[HSE06] columbite-type MgNb2O6, magnesium-on-niobium antisite: E_ZPL (hole capture, initial charge -3) = 2.69 eV, Franck-Condon shift d_FC for capture of a hole by a center of charge -3 = 2.07 eV, mean phonon energy of the q → q + 1 hole-capture transition with q = -3 = 35 meV, lower bound on the electron–phonon coupling strength (Huang–Rhys S) for hole capture at defect charge -3 = 59.4, crossing-point barrier for nonradiative multiphonon hole capture by the center in charge state -3 = 0.05 eV
[r²SCAN with HSE06 band edges] CeHf3O8 (P1), gadolinium at the cerium position: E_ZPL (electron capture, initial charge 0) = 2.80 eV, d_FC (electron capture, initial charge state 0) = 0.95 eV, ⟨ħω⟩ (e⁻ capture, initial q = 0) = 45 meV, S (Huang–Rhys, lower bound) for e⁻ capture at q = 0 = 21.1, classical energy barrier to non-radiative electron capture by the defect in charge state 0 = 0.90 eV, photoluminescence peak energy for radiative recombination of a conduction-band electron with the defect in charge state 0 = 1.85 eV
[r²SCAN with HSE06 band edges] Lu2Ge2O7 (P-1), interstitial Ge: E_ZPL (hole capture, initial charge 0) = 3.13 eV, Franck-Condon shift d_FC for capture of a hole by a center of charge 0 = 1.38 eV, mean phonon energy of the q → q + 1 hole-capture transition with q = 0 = 43 meV, crossing-point barrier for nonradiative multiphonon hole capture by the center in charge state 0 = 0.55 eV, luminescence band maximum for radiative capture of a hole by the defect with charge 0 = 1.74 eV, photoluminescence linewidth at 300 K for recombination of a valence-band hole with the defect in charge state 0 = 0.70 eV
[r²SCAN with HSE06 band edges] beta-NaBH4 (P4_2/nmc), silicon at the boron position (remark: further charges may be stable): E_ZPL (hole capture, initial charge -1) = 5.15 eV, Franck-Condon shift d_FC for capture of a hole by a center of charge -1 = 1.44 eV, mean phonon energy of the q → q + 1 hole-capture transition with q = -1 = 93 meV, lower bound on the electron–phonon coupling strength (Huang–Rhys S) for hole capture at defect charge -1 = 15.5, crossing-point barrier for nonradiative multiphonon hole capture by the center in charge state -1 = 2.40 eV, luminescence band maximum for radiative capture of a hole by the defect with charge -1 = 3.71 eV
[r²SCAN with HSE06 band edges] Y2OS2 (P2_1/c), magnesium at the yttrium position, site 4e at 0.08 0.14 0.32 (remark: further charges may be stable): E_ZPL (electron capture, initial charge 0) = 3.14 eV, d_FC (electron capture, initial charge state 0) = 0.78 eV, ⟨ħω⟩ (e⁻ capture, initial q = 0) = 31 meV, S (Huang–Rhys, lower bound) for e⁻ capture at q = 0 = 25.3, classical energy barrier to non-radiative electron capture by the defect in charge state 0 = 1.77 eV, photoluminescence peak energy for radiative recombination of a conduction-band electron with the defect in charge state 0 = 2.35 eV
[r²SCAN+rVV10 with HSE06 band edges] ordered BaSe0.25S0.75 (Cmmm), selenium vacancy defect (remark: further charges may be stable): E_ZPL (hole capture, initial charge +1) = 1.60 eV, mean phonon energy of the q → q + 1 hole-capture transition with q = +1 = 18 meV
[r²SCAN with HSE06 band edges] perovskite YScO3, zirconium at the scandium position (remark: further charges may be stable): E_ZPL (hole capture, initial charge -2) = 5.28 eV, Franck-Condon shift d_FC for capture of a hole by a center of charge -2 = 0.62 eV, mean phonon energy of the q → q + 1 hole-capture transition with q = -2 = 69 meV, luminescence band maximum for radiative capture of a hole by the defect with charge -2 = 4.66 eV, photoluminescence linewidth at 300 K for recombination of a valence-band hole with the defect in charge state -2 = 0.52 eV
[r²SCAN with HSE06 band edges] X2-Y2SiO5, nitrogen at the oxygen position, site 8f at 0.09 0.5 0.14: E_ZPL (electron capture, initial charge 0) = 3.89 eV, d_FC (electron capture, initial charge state 0) = 1.30 eV, ⟨ħω⟩ (e⁻ capture, initial q = 0) = 67 meV, S (Huang–Rhys, lower bound) for e⁻ capture at q = 0 = 19.3, photoluminescence peak energy for radiative recombination of a conduction-band electron with the defect in charge state 0 = 2.59 eV
[r²SCAN+rVV10 with HSE06 band edges] Ba2HfSe2S2 (I4/mmm), niobium at the hafnium position (remark: further charges may be stable): E_ZPL (hole capture, initial charge 0) = 0.85 eV, Franck-Condon shift d_FC for capture of a hole by a center of charge 0 = 0.27 eV, mean phonon energy of the q → q + 1 hole-capture transition with q = 0 = 25 meV, lower bound on the electron–phonon coupling strength (Huang–Rhys S) for hole capture at defect charge 0 = 11.1, crossing-point barrier for nonradiative multiphonon hole capture by the center in charge state 0 = 0.31 eV, luminescence band maximum for radiative capture of a hole by the defect with charge 0 = 0.58 eV
[r²SCAN with HSE06 band edges] La2Si2O7 (P1), silicon self-interstitial (remark: further charges may be stable): E_ZPL (hole capture, initial charge +1) = 4.55 eV, Franck-Condon shift d_FC for capture of a hole by a center of charge +1 = 2.05 eV, luminescence band maximum for radiative capture of a hole by the defect with charge +1 = 2.50 eV, photoluminescence linewidth at 300 K for recombination of a valence-band hole with the defect in charge state +1 = 0.84 eV
[r²SCAN+rVV10 with HSE06 band edges] In2AsP (I-42d), In vacancy (remark: further charges may be stable): E_ZPL (hole capture, initial charge -3) = 0.68 eV, Franck-Condon shift d_FC for capture of a hole by a center of charge -3 = 0.08 eV, luminescence band maximum for radiative capture of a hole by the defect with charge -3 = 0.59 eV, photoluminescence linewidth at 300 K for recombination of a valence-band hole with the defect in charge state -3 = 0.15 eV
[r²SCAN+rVV10 with HSE06 band edges] Ba3P2Se8 (P2_1/c), barium vacancy defect, site 4e at 0.42 0.52 0.33 (remark: further charges may be stable): E_ZPL (electron capture, initial charge -1) = 1.36 eV, d_FC (electron capture, initial charge state -1) = 0.76 eV, ⟨ħω⟩ (e⁻ capture, initial q = -1) = 25 meV, classical energy barrier to non-radiative electron capture by the defect in charge state -1 = 0.12 eV, photoluminescence peak energy for radiative recombination of a conduction-band electron with the defect in charge state -1 = 0.60 eV, emission FWHM at 300 K for electron capture in charge state -1 = 0.48 eV
[r²SCAN with HSE06 band edges] Na2HgO2 (I4/mmm), nitrogen at the oxygen position: E_ZPL (hole capture, initial charge -1) = 2.44 eV, Franck-Condon shift d_FC for capture of a hole by a center of charge -1 = 0.51 eV, mean phonon energy of the q → q + 1 hole-capture transition with q = -1 = 47 meV, lower bound on the electron–phonon coupling strength (Huang–Rhys S) for hole capture at defect charge -1 = 10.7, crossing-point barrier for nonradiative multiphonon hole capture by the center in charge state -1 = 1.84 eV, luminescence band maximum for radiative capture of a hole by the defect with charge -1 = 1.93 eV
[r²SCAN with HSE06 band edges] Li2CN2 (I4/mmm), S on N's site: E_ZPL (hole capture, initial charge 0) = 2.80 eV, Franck-Condon shift d_FC for capture of a hole by a center of charge 0 = 2.03 eV, mean phonon energy of the q → q + 1 hole-capture transition with q = 0 = 73 meV, lower bound on the electron–phonon coupling strength (Huang–Rhys S) for hole capture at defect charge 0 = 27.8, crossing-point barrier for nonradiative multiphonon hole capture by the center in charge state 0 = 0.07 eV
[r²SCAN with HSE06 band edges] kesterite Ag2ZnGeSe4, antimony at the germanium position: E_ZPL (hole capture, initial charge 0) = 0.81 eV, Franck-Condon shift d_FC for capture of a hole by a center of charge 0 = 0.26 eV, mean phonon energy of the q → q + 1 hole-capture transition with q = 0 = 19 meV, lower bound on the electron–phonon coupling strength (Huang–Rhys S) for hole capture at defect charge 0 = 13.7, crossing-point barrier for nonradiative multiphonon hole capture by the center in charge state 0 = 0.28 eV, luminescence band maximum for radiative capture of a hole by the defect with charge 0 = 0.54 eV
[r²SCAN with HSE06 band edges] ordered Hf0.25Zr0.75O2 (I-42m), aluminum at the hafnium position: E_ZPL (electron capture, initial charge 0) = 4.83 eV, d_FC (electron capture, initial charge state 0) = 1.78 eV, ⟨ħω⟩ (e⁻ capture, initial q = 0) = 50 meV, S (Huang–Rhys, lower bound) for e⁻ capture at q = 0 = 35.4, classical energy barrier to non-radiative electron capture by the defect in charge state 0 = 1.30 eV, photoluminescence peak energy for radiative recombination of a conduction-band electron with the defect in charge state 0 = 3.04 eV
[r²SCAN+rVV10 with HSE06 band edges] Ag2InAlTe4 (I-4), tin at the indium position: E_ZPL (hole capture, initial charge 0) = 0.90 eV, Franck-Condon shift d_FC for capture of a hole by a center of charge 0 = 0.20 eV, mean phonon energy of the q → q + 1 hole-capture transition with q = 0 = 20 meV, lower bound on the electron–phonon coupling strength (Huang–Rhys S) for hole capture at defect charge 0 = 10.3, crossing-point barrier for nonradiative multiphonon hole capture by the center in charge state 0 = 0.60 eV, luminescence band maximum for radiative capture of a hole by the defect with charge 0 = 0.69 eV
[r²SCAN+rVV10 with HSE06 band edges] AgMg2InSe4 (I-42m), iron at the magnesium position: E_ZPL (electron capture, initial charge +1) = 1.29 eV, d_FC (electron capture, initial charge state +1) = 0.20 eV, ⟨ħω⟩ (e⁻ capture, initial q = +1) = 26 meV, S (Huang–Rhys, lower bound) for e⁻ capture at q = +1 = 7.7, classical energy barrier to non-radiative electron capture by the defect in charge state +1 = 1.51 eV, photoluminescence peak energy for radiative recombination of a conduction-band electron with the defect in charge state +1 = 1.09 eV
[r²SCAN with HSE06 band edges] monoclinic ZnWO4, chlorine at the oxygen position, site 4g at 0.24 0.12 0.6: E_ZPL (hole capture, initial charge 0) = 3.57 eV, Franck-Condon shift d_FC for capture of a hole by a center of charge 0 = 0.82 eV, mean phonon energy of the q → q + 1 hole-capture transition with q = 0 = 70 meV, lower bound on the electron–phonon coupling strength (Huang–Rhys S) for hole capture at defect charge 0 = 11.7, crossing-point barrier for nonradiative multiphonon hole capture by the center in charge state 0 = 2.30 eV, luminescence band maximum for radiative capture of a hole by the defect with charge 0 = 2.75 eV
[r²SCAN with HSE06 band edges] Dy2O3 (Ia-3), interstitial C: E_ZPL (hole capture, initial charge +1) = 3.11 eV, Franck-Condon shift d_FC for capture of a hole by a center of charge +1 = 1.35 eV, mean phonon energy of the q → q + 1 hole-capture transition with q = +1 = 74 meV, lower bound on the electron–phonon coupling strength (Huang–Rhys S) for hole capture at defect charge +1 = 18.3, crossing-point barrier for nonradiative multiphonon hole capture by the center in charge state +1 = 0.57 eV, luminescence band maximum for radiative capture of a hole by the defect with charge +1 = 1.76 eV
[r²SCAN with HSE06 band edges] BaZrO3 (R-3c), Al on Zr's site: E_ZPL (electron capture, initial charge 0) = 3.77 eV, d_FC (electron capture, initial charge state 0) = 1.15 eV, ⟨ħω⟩ (e⁻ capture, initial q = 0) = 51 meV, S (Huang–Rhys, lower bound) for e⁻ capture at q = 0 = 22.5, classical energy barrier to non-radiative electron capture by the defect in charge state 0 = 1.48 eV, photoluminescence peak energy for radiative recombination of a conduction-band electron with the defect in charge state 0 = 2.61 eV
[r²SCAN with HSE06 band edges] alumotantite (AlTaO4), silicon at the aluminum position (remark: further charges may be stable): E_ZPL (hole capture, initial charge 0) = 4.47 eV, Franck-Condon shift d_FC for capture of a hole by a center of charge 0 = 0.78 eV, mean phonon energy of the q → q + 1 hole-capture transition with q = 0 = 93 meV, lower bound on the electron–phonon coupling strength (Huang–Rhys S) for hole capture at defect charge 0 = 8.4, crossing-point barrier for nonradiative multiphonon hole capture by the center in charge state 0 = 4.38 eV, luminescence band maximum for radiative capture of a hole by the defect with charge 0 = 3.69 eV
[r²SCAN with HSE06 band edges] ErMoO4Cl (C2/m), oxygen self-interstitial: E_ZPL (electron capture, initial charge -1) = 1.75 eV, d_FC (electron capture, initial charge state -1) = 1.74 eV, ⟨ħω⟩ (e⁻ capture, initial q = -1) = 49 meV, classical energy barrier to non-radiative electron capture by the defect in charge state -1 = 0.00 eV
[r²SCAN+rVV10 with HSE06 band edges] BaCuScTe2Se (Cmcm), chromium at the scandium position: E_ZPL (hole capture, initial charge -1) = 0.77 eV, Franck-Condon shift d_FC for capture of a hole by a center of charge -1 = 0.34 eV, mean phonon energy of the q → q + 1 hole-capture transition with q = -1 = 17 meV, lower bound on the electron–phonon coupling strength (Huang–Rhys S) for hole capture at defect charge -1 = 19.4, crossing-point barrier for nonradiative multiphonon hole capture by the center in charge state -1 = 0.14 eV, luminescence band maximum for radiative capture of a hole by the defect with charge -1 = 0.44 eV
[r²SCAN with HSE06 band edges] Ba5Ta4O15 (P-3m1), K on Ba's site, site 1a at 0 0 0 (remark: further charges may be stable): E_ZPL (electron capture, initial charge 0) = 3.69 eV, d_FC (electron capture, initial charge state 0) = 1.32 eV, ⟨ħω⟩ (e⁻ capture, initial q = 0) = 48 meV, S (Huang–Rhys, lower bound) for e⁻ capture at q = 0 = 27.5, classical energy barrier to non-radiative electron capture by the defect in charge state 0 = 1.07 eV, photoluminescence peak energy for radiative recombination of a conduction-band electron with the defect in charge state 0 = 2.37 eV
[r²SCAN with HSE06 band edges] orthorhombic La2TiO5, aluminum at the titanium position: E_ZPL (electron capture, initial charge 0) = 4.04 eV, d_FC (electron capture, initial charge state 0) = 1.47 eV, ⟨ħω⟩ (e⁻ capture, initial q = 0) = 55 meV, S (Huang–Rhys, lower bound) for e⁻ capture at q = 0 = 26.7, photoluminescence peak energy for radiative recombination of a conduction-band electron with the defect in charge state 0 = 2.57 eV
[r²SCAN with HSE06 band edges] Mg2GaPN4 (Pmn2_1), carbon at the nitrogen position, site 4b at 0.22 0.81 0.09: E_ZPL (electron capture, initial charge 0) = 2.20 eV, d_FC (electron capture, initial charge state 0) = 0.75 eV, ⟨ħω⟩ (e⁻ capture, initial q = 0) = 78 meV, S (Huang–Rhys, lower bound) for e⁻ capture at q = 0 = 9.7, classical energy barrier to non-radiative electron capture by the defect in charge state 0 = 0.70 eV, photoluminescence peak energy for radiative recombination of a conduction-band electron with the defect in charge state 0 = 1.45 eV
[r²SCAN+rVV10 with HSE06 band edges] InSbS3 (Pnma), indium self-interstitial (remark: further charges may be stable): E_ZPL (hole capture, initial charge +1) = 1.26 eV, Franck-Condon shift d_FC for capture of a hole by a center of charge +1 = 0.40 eV, mean phonon energy of the q → q + 1 hole-capture transition with q = +1 = 20 meV, crossing-point barrier for nonradiative multiphonon hole capture by the center in charge state +1 = 0.47 eV, luminescence band maximum for radiative capture of a hole by the defect with charge +1 = 0.87 eV, photoluminescence linewidth at 300 K for recombination of a valence-band hole with the defect in charge state +1 = 0.35 eV
[r²SCAN with HSE06 band edges] m-ZrO2, interstitial zinc atom (remark: further charges may be stable): E_ZPL (hole capture, initial charge 0) = 3.79 eV, Franck-Condon shift d_FC for capture of a hole by a center of charge 0 = 1.02 eV, mean phonon energy of the q → q + 1 hole-capture transition with q = 0 = 63 meV, lower bound on the electron–phonon coupling strength (Huang–Rhys S) for hole capture at defect charge 0 = 16.2, crossing-point barrier for nonradiative multiphonon hole capture by the center in charge state 0 = 1.88 eV, luminescence band maximum for radiative capture of a hole by the defect with charge 0 = 2.77 eV
[r²SCAN with HSE06 band edges] MgAl2S4 (Pnma), Mg on Al's site, site 4a at 0 0 0 (remark: further charges may be stable): E_ZPL (electron capture, initial charge 0) = 3.29 eV, d_FC (electron capture, initial charge state 0) = 0.63 eV, ⟨ħω⟩ (e⁻ capture, initial q = 0) = 37 meV, S (Huang–Rhys, lower bound) for e⁻ capture at q = 0 = 17.2, classical energy barrier to non-radiative electron capture by the defect in charge state 0 = 2.83 eV, photoluminescence peak energy for radiative recombination of a conduction-band electron with the defect in charge state 0 = 2.66 eV
[r²SCAN+rVV10 with HSE06 band edges] SrLaAgSe2S (Cmcm), sulfur vacancy defect (remark: further charges may be stable): E_ZPL (electron capture, initial charge +2) = 1.52 eV, d_FC (electron capture, initial charge state +2) = 0.50 eV, ⟨ħω⟩ (e⁻ capture, initial q = +2) = 14 meV, S (Huang–Rhys, lower bound) for e⁻ capture at q = +2 = 36.9, classical energy barrier to non-radiative electron capture by the defect in charge state +2 = 0.52 eV, photoluminescence peak energy for radiative recombination of a conduction-band electron with the defect in charge state +2 = 1.02 eV
[r²SCAN with HSE06 band edges] mullite-type Bi2Al4O9, bismuth vacancy defect: E_ZPL (electron capture, initial charge -2) = 1.94 eV, d_FC (electron capture, initial charge state -2) = 1.43 eV, ⟨ħω⟩ (e⁻ capture, initial q = -2) = 68 meV, S (Huang–Rhys, lower bound) for e⁻ capture at q = -2 = 21.0, classical energy barrier to non-radiative electron capture by the defect in charge state -2 = 0.05 eV